First-principles data

According to DFT-r2SCAN, CrZn2MgN4 (space group #31) (at 600 K) has a 50% thermal conductivity accumulation frequency of 61 1/cm and a 90% thermal conductivity accumulation frequency of 123 1/cm.

According to DFT-r2SCAN, AlCe3S6 (space group #36) has a valence-band separation Ev1 − Ev2 within the VBM spin channel of 0.00 eV and an E_VBM − E_VBM(opposite spin) of 1.54 eV.

At the DFT-HSE06 level, CuMg2GaS4 (space group I-42m) shows a volume of 20.8 Å^3/atom.

According to DFT-HSE06, Pd3Ta2Se8 (space group #55) has a computed lowest direct bandgap of 1.30 eV, a computed fundamental gap including spin–orbit effects of 1.23 eV and a computed Eg^dir (with SOC) of 1.28 eV.

According to GAM, Zr2Hf2P3O (space group #65) (remark: doubtful: it includes the strain energy of another functional's geometry) has an E_mix (ref. Zr4P3O and Hf4P3O, both Cmmm) of -6.426 meV atom⁻¹.

At the DFT-r2SCAN level, Ir5Hf4Ca (space group #123) shows a reflectivity for light of wavelength 450 nm of 34 %, a reflectivity for light of wavelength 550 nm of 38 %, a reflectivity for light of wavelength 633 nm of 49 % and a reflectivity for light of wavelength 650 nm of 51 %.

According to DFT-r2SCAN, Ti6CoTe2 (space group P-62m) has a lightness (L*) of 76, a CIE a* of 5, a CIELAB b* (+ yellow, − blue) of -2 and a C* (CIELAB color) of 5.

According to DFT-HSE06, Te on Si's site in amorphous Si4O5N2 (remark: this method failed its lab check in oxides; a learned potential made the glass; HSE06 spreads holes too much in silica) has a SD of the (0/-1) level above EV over sites of 0.49 eV.

According to DFT-r2SCAN, Al2Au2FeLi (space group #164) has a theoretical density of 9.40 g/cm3, a formation energy with respect to competing phases of 117 meV atom⁻¹, a crystal binding energy relative to isolated atoms of 3.73 eV per atom and a DOS at EF of 0.33 per eV per atom.

At the r²SCAN+rVV10 level, CoSr3C3P2N (space group #6) shows a me* of 2.28 mₑ.

At the r²SCAN with HSE06 band edges level, Vac_O in CaMgSi2O6 (calcium magnesium metasilicate) (space group #15) (site 8f at 0.13 0.1 0.69) (remark: further charges may be stable) shows an ε(2+/0) − Ev of 3.68 eV and an Ec − ε(2+/0) of 2.83 eV.

At the DFT-HSE06 level, Si_Al in α-aluminium oxide (space group #167) (remark: some electrons of Si_Al(-2) may be the host's own) shows a total magnetisation (charge state -2) of 1 μB.

At the MS-B86bl level, CuIr4Fe3 (space group #123) (remark: not the ground state) shows a magnetization M of 0.81 μ_B/atom.

According to DFT-r2SCAN, Zn2AuCu6 (space group #12) has a bare Drude plasma energy of 8.45 eV, a lowest principal unscreened plasma frequency of 8.24 eV, a plasmonic FOM (−Re ε/Im ε) at 633 nm of 5.3, a solar absorptance at zero transmittance of 17 %, a visible light transmittance of a 10 nm film of 53 % and a width of the hyperbolic frequency range of 0.00 eV.

According to DFT-r2SCAN, Al3Pt12V (space group #123) has an occupation n_3d per V atom of 3.7, a normalized first moment of the occupied V 3d projected density of states about EF of -2.37 eV, an occupation n_5d per Pt atom of 8.9, a normalized first moment of the occupied Pt 5d projected density of states about EF of -3.73 eV, an occupation n_3p per Al atom of 2.1 and a normalized first moment of the occupied Al 3p projected density of states about EF of -5.08 eV.

At the DFT-r2SCAN level, BaSiAs2O8 (space group #12) shows an elastic stiffness constant C46 of -8.2 GPa.

According to DFT-r2SCAN, Sn2Ba3 (space group #96) has an optical permittivity ε_opt of 18.8, an ionic contribution to the dielectric constant of 9.07, a refractive index of 4.34, a birefringence of 0.038, a reflectance in the transparent region below the gap of 0.391 and a clamped-ion polarisability of 41.1 Å³ per formula unit.

At the DFT-r2SCAN level, NiZr3S (space group #62) shows a N(EF) of 0.74 per eV per atom.

At the DFT-HSE06 level, NaLiZnSe2 (space group P3m1) shows a computed band gap of 2.25 eV.

At the DFT-HSE06 level, ZnPbSbF (space group #129) (remark: doubtful: it includes the strain energy of another functional's geometry) shows a formation energy from the elements of -0.89 eV per atom.

At the DFT-PBEsol level, In2YNaCl6 (space group #146) shows a lowest zone-centre optic mode frequency (negative when imaginary) of 41.59 1/cm.

According to DFT-HSE06, Al3GaBN5 (space group #160) has a computed minimum direct band gap of 4.615 eV.

According to HSE06+SOC, p-type carriers in La3SbO3 (space group #12) has a largest ratio of power factor to scattering time at room temperature of 22 ×10¹⁰ W/(m K² s), a largest ratio of power factor to scattering time at 600 K of 49 ×10¹⁰ W/(m K² s) and a largest ratio of power factor to scattering time at 900 K of 66 ×10¹⁰ W/(m K² s).

At the r²SCAN+U level, Fe3NbP6O24 (space group #146) shows a theoretical density of 2.99 g/cm3.